{"compound": "SiN2", "space_group": "Pa-3", "system": "S on N's site, in equilibrium with the phases into which the crystal would decompose", "method": "r²SCAN with HSE06 band edges", "E_f(q = +1, EF = E_VBM) [eV]": 1.92, "E_f(q = 0, EF = E_VBM) [eV]": 6.30, "E_f(q = -1, EF = E_VBM) [eV]": 10.72}
{"compound": "tetragonal Zr₅Te₄(100) on a spinel MgSc₂S₄(110) substrate", "method": "r²SCAN+rVV10", "shortest interatomic distance across the interface [Å]": 2.60, "interfacial dipole [eV]": -0.87}
{"compound": "CdLuNO", "space_group": "Pmma", "method": "DFT (PBEsol)", "frequency of the lowest Γ-point optical mode (negative values denote imaginary frequencies) [cm⁻¹]": 55.25}
{"compound": "rhombohedral MnTiO₃(101̄4) on a monoclinic ZrS₃(001) substrate", "method": "r²SCAN+rVV10", "work of separation W_sep [J m-2]": 0.398, "shortest interatomic distance across the interface [Å]": 2.81, "interfacial dipole [eV]": 0.358}
{"compound": "AlCr2VS6", "space_group": "R3", "method": "DFT (r2SCAN)", "electron density-of-states effective mass [mₑ]": 3.2, "300 K effective density of conduction-band states NC [cm^-3]": 1.4e+20, "separation between the lowest conduction band and the next one of the same spin [eV]": 0.40, "E_CBM(opposite spin) − E_CBM [eV]": 0.62, "effective mass (holes) [mₑ]": 2.5, "effective hole mass for density of states calculations [mₑ]": 6.0}
{"compound": "Rb₂Sr₂NpS₆", "space_group": "C2/m", "method": "r²SCAN+rVV10", "effective mass of electrons [mₑ]": 3.70}
{"compound": "Sc₄O", "space_group": "Cmce", "method": "DFT (r2SCAN)", "hyperbolic window width ΔE [eV]": 0.00, "C* (CIE L*C*h)": 7, "lightness L*": 74, "a*": -1, "CIELAB yellow-blue coordinate b*": 7, "minimum plasma energy over polarizations [eV]": 1.75}
{"compound": "Pd₄NiCuSn₂", "space_group": "Pmmm", "system": "point defect Pt_Pd (site 1 of 3), doped with 25% platinum", "method": "DFT (r2SCAN)", "cell parameter a [Å]": 3.899, "cell length b [Å]": 4.023, "c-axis lattice parameter [Å]": 7.727, "avg. dopant–NN distance (12 neighbors) [Å]": 2.783, "per-atom volume change ΔV/V0 [%]": 0.290}
{"compound": "FeCu₈", "space_group": "I4/mmm", "method": "DFT (r2SCAN)", "magnetization M [Bohr magnetons per atom]": 0.0}
{"compound": "Sr₂MgWO₆", "space_group": "I4/m", "system": "electrons in the conduction band", "method": "r²SCAN with spin–orbit coupling", "Seebeck coefficient at 600 K and a carrier concentration of 1e+18 cm⁻³ [μV/K]": -771, "Seebeck coefficient at 600 K and a carrier concentration of 1e+19 cm⁻³ [μV/K]": -573, "Seebeck coefficient at 600 K and a carrier concentration of 1e+20 cm⁻³ [μV/K]": -376, "Seebeck coefficient at 600 K and a carrier concentration of 1e+21 cm⁻³ [μV/K]": -184}
{"compound": "Pt₈SiB₂", "space_group": "C2/m", "method": "DFT (r2SCAN)", "main component Vzz of the EFG tensor at Si [×10²¹ V/m²]": -3.11, "EFG asymmetry (Si)": 0.59, "main component Vzz of the EFG tensor at B [×10²¹ V/m²]": 0.32, "EFG asymmetry (B)": 0.86, "B NQCC (absolute value) [MHz]": 0.315, "position of the highest-frequency peak in the boron NQR spectrum [MHz]": 0.176}
{"compound": "m-ZrO₂", "system": "Sr_Zr-Sr_Zr pair", "method": "PBE0", "remark": "the host may rearrange around Sr_Zr–Sr_Zr(-2); the host may rearrange around Sr_Zr(0)", "pairing energy ((Sr_Zr-Sr_Zr)′′ from Sr_Zr′′ + Sr_Zr×, energy cost of separating the pair) [eV]": 1.06}